crystal & space group & case & functional & longest center-to-vertex distance in the Cs coordination polyhedron [Å] & (001) out-of-plane strain [%] \\
\hline
Cs$_{2}$ZnSi & Cmcm & (001) in-plane biaxial strain of -1% & HSE06 hybrid DFT & 4.405 & 0.919 \\